cubic H$_{2}$Pr in Fm$\bar{3}$m, #225 by PBEsol → unit cell volume (Z = 4) 166.0 Å³